{"compound": "orthorhombic Mg2N3Ta", "space_group": "Cmc2_1", "system": "temperature: 300, mass of: Mg, mass: 65.4", "method": "Boltzmann equation in the hybrid HSE06, with Mg's mass set to 65.4", "relative coherence contribution to the lattice thermal conductivity at 300 K (BTE, HSE06, mass of one element modified) [%]": 0.65, "four-phonon scattering fraction for heat-carrying phonons at 300 K (BTE, HSE06, one element's mass changed) [%]": 3.3, "Λ50% of κL accumulation (300 K, BTE, HSE06, one element's mass changed) [nm]": 125.4, "a-axis lattice thermal conductivity at 300 K (BTE, HSE06, atomic mass of one element modified) [W m-1 K-1]": 29.66, "lattice thermal conductivity along the b axis at 300 K from the Boltzmann transport equation in HSE06 with the atomic mass of one element changed [W m-1 K-1]": 30.49, "c-axis κL at 300 K (HSE06, phonon BTE, one element's mass modified) [W m-1 K-1]": 35.89}
{"compound": "monoclinic ordered Cs1.5K0.5HfO3", "space_group": "P2_1/m", "system": "temperature: 300, mass of: K, mass: 133.0", "method": "Boltzmann equation in the hybrid HSE06, with K's mass set to 133", "relative coherence contribution to the lattice thermal conductivity at 300 K (BTE, HSE06, mass of one element modified) [%]": 34.00, "four-phonon scattering fraction for heat-carrying phonons at 300 K (BTE, HSE06, one element's mass changed) [%]": 25.0, "Λ50% of κL accumulation (300 K, BTE, HSE06, one element's mass changed) [nm]": 1.5, "a-axis lattice thermal conductivity at 300 K (BTE, HSE06, atomic mass of one element modified) [W m-1 K-1]": 0.48, "lattice thermal conductivity along the b axis at 300 K from the Boltzmann transport equation in HSE06 with the atomic mass of one element changed [W m-1 K-1]": 1.51, "c-axis κL at 300 K (HSE06, phonon BTE, one element's mass modified) [W m-1 K-1]": 0.43}